Computed values

Pd3ZnIn2 in P4/mmm, No. 123 | PET-MAD-S 1.6 (machine-learned potential) | volume of the conventional unit cell (6 atoms) 97.93 Å³
Hf4TaNb2C7 in Cm, No. 8 | r2SCAN | volume of the conventional unit cell (28 atoms) 331.8 Å³ | volume per atom 11.85 Å³
thallium antimony telluride in R3m, No. 160 | LDA | volume of the conventional unit cell (hexagonal axes, Z = 3) 388.7 Å³
LiThMnSi2 in P42/mmc | r2SCAN | volume of the conventional unit cell (Z = 2) 179.5 Å³ | volume per atom 17.95 Å³
CdZnSSe in R3m | PBEsol | volume of the conventional unit cell (hexagonal axes, 12 atoms) 282.8 Å³
ZnGaN2 in P3m1, No. 156 | r2SCAN | volume of the conventional unit cell (72 atoms) 899.3 Å³
rock-salt SrO in Fm-3m | MACE-MPA-0 (machine-learned potential) | volume of the conventional unit cell (8 atoms) 140.4 Å³
FeThI5Br in P-1, No. 2 | r2SCAN+U | volume of the conventional unit cell (16 atoms) 749.6 Å³
Ca6Pd2Si in P-62m, No. 189 | r2SCAN | volume of the conventional unit cell 247.2 Å³ | number of formula units Z 1 | volume per atom 27.47 Å³
Ni2GaAs in Pmn2_1, No. 31 | PET-OMat-S (machine-learned potential) | volume of the conventional unit cell (Z = 2) 109.9 Å³
W4Mo in C2/m, No. 12 | PBE | volume of the conventional unit cell 161.0 Å³ | number of formula units Z 2
YScN2 in P4/mmm, No. 123 | LAK | volume of the conventional unit cell 53.84 Å³ | number of atoms in the cell 4
HfCo3B2 in P6/mmm, No. 191 | optB88-vdW | volume of the conventional unit cell (6 atoms) 60.95 Å³ | volume per atom 10.16 Å³
KInGe4Se10 in I-4, No. 82 | r2SCAN+rVV10 | volume of the conventional unit cell 1148 Å³ | number of formula units Z 2
BaPtN in P4_2/mmc, No. 131 | LDA | volume of the conventional unit cell (Z = 2) 120.1 Å³ | volume per atom 20.01 Å³
TaNb2CN2 in P-6m2 | PBEsol | volume of the conventional unit cell 64.97 Å³ | number of atoms in the cell 6
RbLi2SbCl6 in R-3, No. 148 | SevenNet-l3i5 (machine-learned potential) | volume of the conventional unit cell (hexagonal axes) 911.0 Å³ | number of formula units Z 3
AgIn4SnS8 in R3m, No. 160 | r2SCAN | volume of the conventional unit cell (hexagonal axes) 981.5 Å³ | number of atoms in the cell 42
Zr6BiSb in P-6m2, No. 187 | PBE | volume of the conventional unit cell 180.9 Å³ | number of formula units Z 1
D03 triiron aluminide | vdW-DF2 | volume of the conventional unit cell 199.2 Å³ | number of formula units Z 4
Al2S2Se in I41md | rSCAN | volume of the conventional unit cell 489.4 Å³ | number of atoms in the cell 20 | volume per atom 24.47 Å³
In4SnO8 in C2/m | r2SCAN | volume of the conventional unit cell (Z = 2) 374.0 Å³ | volume per atom 14.39 Å³
FeO in Fm-3m | r2SCAN | volume of the conventional unit cell 77.57 Å³ | number of atoms in the cell 8
PtSnTe in Pca21 | r2SCAN | volume of the conventional unit cell 280.3 Å³ | number of formula units Z 4